With DFT-HSE06, we obtain for Cu2GaAlS4 (copper gallium aluminum sulfide) [No. 82] a computed least direct gap of 2.61 eV and a computed band gap with spin-orbit coupling of 2.61 eV.
Calculations on C6H12F6O8S4Sr [C2/c] with r2SCAN+rVV10 yield a computed least direct gap of 5.75 eV.
Calculations on NaMnSeS [No. 59] with DFT-HSE06 yield a computed least direct gap of 0.96 eV.
With HSE06+D3, we obtain for CoSnF7 [P21/c] a computed least direct gap of 4.38 eV and a density of 4.23 g/cm³.
With DFT-HSE06, we obtain for Zr3TiO8 (zirconium titanium oxide) [No. 121] a computed least direct gap of 5.20 eV and a computed band gap with spin-orbit coupling of 5.13 eV.
Calculations on Na13Nb4O17 (sodium niobium oxide) [No. 2] with DFT-HSE06 yield a computed least direct gap of 4.17 eV.
Calculations on BaCu2O4 (barium copper oxide) [No. 12] with DFT-HSE06 yield a computed least direct gap of 3.20 eV.
With DFT-HSE06, we obtain for vanadium dioxide [No. 12] a computed least direct gap of 1.90 eV.
With DFT-HSE06, we obtain for CsCeS2 (cesium cerium sulfide) [No. 194] a computed least direct gap of 2.86 eV.
With DFT-HSE06, we obtain for cesium tetrachloroferrate(III) [No. 62] a computed least direct gap of 3.70 eV.
With DFT-HSE06, we obtain for SrYScO4 (strontium yttrium scandium oxide) [No. 62] a computed least direct gap of 5.16 eV and a computed band gap with spin-orbit coupling of 5.15 eV.
Calculations on Pb6ZrO8 (lead zirconium oxide) [No. 14] with DFT-r2SCAN yield a computed least direct gap of 1.92 eV.
With DFT-HSE06, we obtain for Be3CoSe4 (beryllium cobalt selenide) [No. 121] a computed least direct gap of 2.83 eV and a computed band gap with spin-orbit coupling of 2.73 eV.
With DFT-r2SCAN, we obtain for SrCrThN4 (strontium chromium thorium nitride) [No. 11] a computed least direct gap of 2.15 eV and a computed band gap with spin-orbit coupling of 1.95 eV.
With DFT-HSE06, we obtain for hexagonal nickel(II) sulfide a computed least direct gap of 2.55 eV.
With DFT-HSE06, we obtain for Cs5Eu2F13 [C2/m] a computed least direct gap of 0.62 eV.
Calculations on La2BiNiO6 (lanthanum bismuth nickel oxide) [No. 14] with DFT-HSE06 yield a computed least direct gap of 1.29 eV.
With DFT-HSE06, we obtain for NaSr2BiO (sodium strontium bismuth oxide) [No. 123] a computed least direct gap of 0.89 eV, a computed band gap with spin-orbit coupling of 0.40 eV and a computed least direct gap with spin-orbit coupling of 0.40 eV.
Calculations on Pb2YSbO6 [No. 12] with DFT-HSE06 yield a computed least direct gap of 3.50 eV, a computed band gap with spin-orbit coupling of 3.05 eV and a computed least direct gap with spin-orbit coupling of 3.19 eV.
Calculations on BaCdAsI [R-3m] with r2SCAN+rVV10 yield a computed least direct gap of 0.86 eV and a computed band gap with spin-orbit coupling of 0.76 eV.
With DFT-HSE06, we obtain for YGaO3 (yttrium gallium oxide) [No. 15] a computed least direct gap of 5.27 eV and a computed band gap with spin-orbit coupling of 5.10 eV.
Calculations on Ca2TaWO6 [R3] with DFT-HSE06 yield a computed least direct gap of 2.07 eV.
With DFT-HSE06, we obtain for C16H14Cl2N2O2 [P-1] a computed least direct gap of 2.73 eV and a computed band gap with spin-orbit coupling of 2.64 eV.
With DFT-HSE06, we obtain for Li5WO5 [C2/m] a computed least direct gap of 1.46 eV.
Calculations on ZnAl2As2S [No. 36] with DFT-HSE06 yield a computed least direct gap of 2.95 eV, a computed band gap with spin-orbit coupling of 2.88 eV, a density of 3.81 g/cm³ and an energy above competing phases of 15 meV/atom.
With DFT-HSE06, we obtain for FrCdCmSe3 [No. 63] a computed least direct gap of 2.88 eV and a computed band gap with spin-orbit coupling of 2.69 eV.
Calculations on CeRu4P12 (cerium ruthenium phosphide) [No. 204] with r2SCANh yield a computed least direct gap of 0.59 eV. When it is measured, the band gap is 0.08 eV (filled skutterudite, NMR).
Calculations on RbPuO3(SeO3) [No. 1] with r2SCAN+U yield a computed least direct gap of 2.06 eV and a computed band gap with spin-orbit coupling of 1.50 eV.
With DFT-HSE06, we obtain for LiSnCl3 [R3c] a computed least direct gap of 4.65 eV.
With DFT-HSE06, we obtain for Cs2LaGaTe4 (cesium lanthanum gallium telluride) [No. 12] a computed least direct gap of 1.81 eV.
Calculations on Ti2SnO6 [P21/c] with DFT-HSE06 yield a computed least direct gap of 3.34 eV.
With DFT-HSE06, we obtain for BaNi4O8 (barium nickel oxide) [No. 166] a computed least direct gap of 1.61 eV.